DFT results

Crystal, Symmetry, Theory, Calculated band gap [eV]
Au7Pt, #225, HSE, 0.00
Br4H2LuSc, #174, HSE06+D3, 3.99